Simulation summary

| crystal | symmetry | theory | result |
|---|---|---|---|
| trigonal La₂Pd₂ZnCd | P3̄m1, No. 164 | GGA-PBEsol | unit cell volume (12 atoms) 270.6 Å³ |
| cubic Ru₄ZrGe₃ | Im3̄m, No. 229 | rev-vdW-DF2 | unit cell volume (16 atoms) 236.7 Å³ |
| tetragonal Mg₂Sc₂Pd | I4/mmm, No. 139 | PET-OMAD-S (machine-learned potential) | unit cell volume 206.9 Å³; number of atoms in the cell 10; volume per atom 20.69 Å³ |
| Ti3MoSi3Ge | Pmm2 | r2SCAN+rVV10 | unit cell volume (Z = 1) 117.5 Å³ |